[PBEsol+DMFT] TiTa5NiPt (space group Pmm2): γ = 9.280 mJ/(mol K²)